Calculated properties

With the bands' velocities (r2SCAN, with PBEsol's spin-orbit correction), we obtain for H6 La2 Th1 (I4/mmm) a r2SCAN plasma frequency of 3.61 eV.